DFT results

Lu4FeMg3 in P4/mmm by PBEsol+DMFT => Sommerfeld coefficient γ 13.456 mJ/(mol K²)